Calculated properties

r2SCAN predicts that TaNbMnRu (P4mm) has a Ta–Mn nearest-neighbor distance of 2.63 Å, a Nb–Mn nearest-neighbor distance of 2.65 Å and a Ta–Ru nearest-neighbor distance of 2.71 Å. PBEsol+DMFT gives Ca2PtFeN (P4/mmm, No. 123) a largest persistent d-electron local moment in the paramagnet of 3.049 μ_B and a highest instantaneous on-site magnetic moment of the d electrons of 3.181 μ_B.